Crystal & Symmetry & Functional & Result \\
\hline
LaYNiRh & Amm2 & r2SCAN meta-GGA & electrons per atom (filled shells, La 5d) 2.3; band centre from the Fermi level (filled shells, La 5d) -2.22 eV; electrons per atom (filled shells, La 4f) 0.2; band centre from the Fermi level (filled shells, La 4f) -1.66 eV; electrons per atom (filled shells, Y 4d) 1.9; band centre from the Fermi level (filled shells, Y 4d) -2.21 eV \\
KAg2NpBr8 & P-1 & r2SCAN+U & electrons per atom (filled shells, K 3p) 6.0; band centre from the Fermi level (filled shells, K 3p) -13.07 eV; electrons per atom (filled shells, Ag 4d) 9.8; band centre from the Fermi level (filled shells, Ag 4d) -2.87 eV; electrons per atom (filled shells, Np 6d) 2.2; electrons per atom (filled shells, Np 5f) 3.8 \\